Computed values

According to DFT (r2SCAN), rhombohedral Ba₂Pd₆ZnB (No. 166) has a unit cell volume (hexagonal axes) of 583.8 Å³ and a number of atoms in the cell of 30.

According to r2SCAN+U, monoclinic Cu₃VO₄ (No. 8) has a unit cell volume (16 atoms) of 184.3 Å³.

According to BEEF-vdW, ZrVS4 (P2/m) (remark: doubtful: it relaxed to a cell whose proportions differ from the given one's by over 8%) has a unit cell volume (6 atoms) of 131.4 Å³ and a volume per atom of 21.90 Å³.

At the DFT (r2SCAN) level, La5Ag2Bi (I4/mcm) shows a unit cell volume (32 atoms) of 1021 Å³ and a volume per atom of 31.92 Å³.

According to r2SCAN+rVV10, monoclinic MgSb₅ (No. 12) has a unit cell volume of 3529 Å³, a number of atoms in the cell of 120 and a volume per atom of 29.41 Å³.

According to DFT (r2SCAN), tetragonal K₂PdCl₄ (No. 123) has a unit cell volume (7 atoms) of 203.5 Å³ and a volume per atom of 29.07 Å³.

At the hybrid DFT (HSE06) level, rhombohedral ZnSnSSe (No. 166) shows a unit cell volume (hexagonal axes) of 519.1 Å³ and a number of formula units Z of 6.

According to DFT (r2SCAN), rhombohedral SrPd₄CuIn₂ (No. 166) has a unit cell volume (hexagonal axes, Z = 3) of 466.3 Å³.